First-principles data

Q: What does DFT-HSE06 give for Ta2CrIr [P4/mmm] (biaxially strained by -3.6% in the (001) plane, cell otherwise fixed)?
A: The lowest optical-branch frequency at the BZ center (negative for an imaginary mode) is 123.5 1/cm.